LiMnAs [P4/nmm]; r²SCAN; principal component of the electric field gradient at the lithium site: -0.023 ×10²¹ V/m²; Li quadrupolar asymmetry parameter ηQ: 0.00; magnitude of CQ(Li): 0.022 MHz; highest Li NQR frequency: 0.011 MHz; principal component of the electric field gradient at the manganese site: 1.76 ×10²¹ V/m²; Mn quadrupolar asymmetry parameter ηQ: 0.00
In2Bi [Immm]; r²SCAN+rVV10; principal component of the electric field gradient at the indium site: 2.15 ×10²¹ V/m²; In quadrupolar asymmetry parameter ηQ: 0.21; magnitude of CQ(In): 40.0 MHz; highest In NQR frequency: 6.65 MHz; principal component of the electric field gradient at the bismuth site: 24.7 ×10²¹ V/m²; Bi quadrupolar asymmetry parameter ηQ: 0.92
FeCo3P4 [Pm]; r²SCAN; principal component of the electric field gradient at the iron site: 2.19 ×10²¹ V/m²; Fe quadrupolar asymmetry parameter ηQ: 0.48
KPb2MnBr8 [P2/m]; r²SCAN+U+rVV10; principal component of the electric field gradient at the potassium site: 1.26 ×10²¹ V/m²; K quadrupolar asymmetry parameter ηQ: 0.41; magnitude of CQ(K): 1.84 MHz; highest K NQR frequency: 0.945 MHz; principal component of the electric field gradient at the lead site: 4.89 ×10²¹ V/m²; Pb quadrupolar asymmetry parameter ηQ: 0.93